Computed values

Compound & Symmetry & Functional & Cell volume V (Z = 4) [Å³] \\
\hline
Ti2MoZn & Fm-3m, #225 & r²SCAN & 247.7 \\